PtAl2Br4Cl4 in C2/m by r2SCAN+rVV10 -> cell volume (22 atoms) 632.3 Å³, volume per atom 28.74 Å³
TiW2 in I4/mmm by DFT (PBEsol) -> volume of the unit cell 93.67 Å³, number of formula units Z 2
Y6PdPtAg4 in I4/mmm by DFT (r2SCAN) -> cell volume 550.4 Å³, number of formula units Z 2
Co3In2Ge in Cmmm by hybrid DFT (HSE06) -> unit cell volume 165.0 Å³, number of atoms in the cell 12
ordered BaRuAs0.25P0.75 in I4mm by PET-OMat-S (machine-learned potential) -> unit cell volume (24 atoms) 680.0 Å³
Rb2SiBrI5 in I4mm by MACE-MPA-0 (machine-learned potential) -> cell volume V 738.3 Å³, number of formula units Z 2, volume per atom 41.01 Å³
cubic K3AlF6 by hybrid DFT (HSE06) -> unit cell volume (Z = 4) 639.6 Å³
ZnIr2S4 in Fd-3m by DFT (r2SCAN) -> cell volume (56 atoms) 998.5 Å³
Rb2TeI6 in Fm-3m by PBE+D3 -> unit cell volume (36 atoms) 1549 Å³
TaTe4 in P4/mcc by DFT (PBEsol) -> volume of the unit cell (Z = 2) 287.7 Å³
Ni5Pt3Si4 in I-42m by mBEEF -> unit cell volume (Z = 2) 315.6 Å³
L12 Ag3In by MACE-MPA-0 (machine-learned potential) -> unit-cell volume 75.97 Å³, number of formula units Z 1, volume per atom 18.99 Å³
CdCN2 in I-42d by DFT (r2SCAN) -> cell volume (Z = 8) 534.1 Å³, volume per atom 16.69 Å³
Ga2Ge7 in P63/mmc by DFT (r2SCAN) -> conventional cell volume (18 atoms) 405.4 Å³
Cs2Li(OH)3 in P-62m by DFT (r2SCAN) -> unit-cell volume 156.1 Å³, number of formula units Z 1
TaVMoRu in F-43m by PET-OMat-S (machine-learned potential) -> unit cell volume (16 atoms) 243.6 Å³
SrO2 in Immm by r2SCAN+D3(BJ)-ATM -> volume of the conventional unit cell 90.48 Å³, number of formula units Z 2
AgInS2 in Fdd2 by PET-OMAD-S (machine-learned potential) -> unit cell volume (Z = 8) 764.6 Å³, volume per atom 23.89 Å³
Ba3GaTe4Cl in I4/mcm by r2SCAN+rVV10 -> volume of the unit cell 1253 Å³, number of formula units Z 4, volume per atom 34.80 Å³
Mg2ScTiRh2Pt2 in P-42m by DFT (r2SCAN) -> cell volume (16 atoms) 248.2 Å³
Li7Nb12S24 in P-1 by SG4 -> cell volume V (43 atoms) 731.1 Å³, volume per atom 17.00 Å³
Mg3Sc3Au2 in P-62m by hybrid DFT (HSE06) -> unit cell volume 173.0 Å³, number of formula units Z 1
BaTeSe2 in P4mm by PET-OMAD-S (machine-learned potential) -> unit-cell volume 120.7 Å³, number of atoms in the cell 4
Mg2PtCu in P4/mmm by PET-MAD-S 1.6 (machine-learned potential) (remark: doubtful: it relaxed to a cell whose proportions differ from the given one's by over 8%) -> cell volume (Z = 1) 61.01 Å³